DFT results

At the DFT (r2SCAN) level, Zr₂Ni₆Cu (space group No. 12) shows an interband ε2 (3 eV) of 17 and an interband ε2 (5 eV) of 8.5.